Calculated properties

With r²SCAN, we obtain for triclinic Ta-W-Mo compound TaW$_4$Mo (P-1, triclinic) a unit cell volume (6 atoms) of 96.83 Å³.
With MACE-MPA-0 (machine-learned potential), we obtain for cubic AlScO$_3$ (aluminum scandium oxide) (Pm-3m, cubic) a unit cell volume of 47.93 Å³ and a number of atoms in the cell of 5.
With PBE+D3(BJ), we obtain for trigonal Ag$_2$Ga$_2$Se$_3$Te (P3m1, trigonal) a unit cell volume (8 atoms) of 218.2 Å³.
With GGA-PBE, we obtain for rhombohedral TaWCSi (R3m, rhombohedral) a unit cell volume (hexagonal axes, Z = 3) of 164.0 Å³.
With GGA-PBEsol, we obtain for tetragonal Sc-Ti-Rh compound ScTiRh$_2$ (P4/mmm, tetragonal) a unit cell volume of 61.51 Å³, a number of atoms in the cell of 4 and a volume per atom of 15.38 Å³.
Calculations on orthorhombic In$_3$AlN$_2$P$_2$ (Amm2, orthorhombic) with GGA-PBEsol yield a unit cell volume of 297.0 Å³ and a number of formula units Z of 2.
With PET-OMAD-S (machine-learned potential), we obtain for Ga2AlP2As (P-3m1) a unit cell volume of 102.1 Å³ and a number of atoms in the cell of 6.
With r²SCAN, we obtain for rhombohedral Li$_8$Mn$_{13}$O$_{32}$ (lithium manganese oxide) (R32, rhombohedral) a unit cell volume (hexagonal axes, Z = 3) of 1584 Å³.
With r²SCAN, we obtain for γ-titanium monohydride (P4$_2$/mmc, tetragonal) a unit cell volume of 39.56 Å³ and a number of atoms in the cell of 4.
With CHGNet 0.3.0 (machine-learned potential), we obtain for half-Heusler MnPdSb a unit cell volume (Z = 4) of 244.7 Å³.
With r²SCAN, we obtain for cubic K$_2$SnWO$_6$ (potassium tin tungsten oxide) (Fm-3m, cubic) a unit cell volume (40 atoms) of 508.4 Å³ and a volume per atom of 12.71 Å³.
With r²SCAN, we obtain for rhombohedral HgZnSeTe (R3m, rhombohedral) a unit cell volume (hexagonal axes, 12 atoms) of 347.6 Å³ and a volume per atom of 28.96 Å³.
With r2SCAN+D3(BJ), we obtain for Ga3Al2N4P (R3m) a unit cell volume (hexagonal axes) of 370.8 Å³, a number of atoms in the cell of 30 and a volume per atom of 12.36 Å³.
Calculations on hexagonal Rh-Zn-Ga compound RhZn$_2$Ga (P6$_3$/mmc, hexagonal) with GGA-PBEsol yield a unit cell volume (8 atoms) of 119.3 Å³ and a volume per atom of 14.91 Å³.
Calculations on monoclinic PtSe$_4$ (platinum selenide) (P2$_1$/c, monoclinic) with r2SCAN+rVV10 yield a unit cell volume of 227.5 Å³ and a number of atoms in the cell of 10.
Calculations on tetragonal RbF$_2$ (rubidium fluoride) (I4/mmm, tetragonal) with HSE06 yield a unit cell volume (12 atoms) of 269.6 Å³.